Computed values

## Ni15S32 (C2/m)
r2SCAN results
volume of the conventional unit cell: 1488 Å³
number of formula units Z: 2

## Cr1 V5 (Cmmm, no. 65)
HSE06 results
remark: doubtful: it relaxed to a cell whose proportions differ from the given one's by over 8%
cell volume V: 152.5 Å³
number of formula units Z: 2

## Br4 Cl1 In1 K4 (I4/m, no. 87)
r2SCAN+rVV10 results
unit cell volume: 683.4 Å³
number of formula units Z: 2

## Sc2 Si3 (Imm2, no. 44)
LDA results
conventional cell volume: 171.1 Å³
number of formula units Z: 2

## Pt3 Re1 S1 Se7 (P3m1, no. 156)
rev-vdW-DF2 results
unit-cell volume (Z = 1): 246.7 Å³

## C6H18N2O6S2Zn (C2/c)
r2SCAN+rVV10 results
unit cell volume: 1305 Å³
number of formula units Z: 4
volume per atom: 9.320 Å³

## BeO (F-43m)
PET-OMat-S (machine-learned potential) results
conventional cell volume (Z = 4): 56.50 Å³

## Sr3O(O2)2 (Imm2)
r2SCAN results
cell volume (16 atoms): 242.4 Å³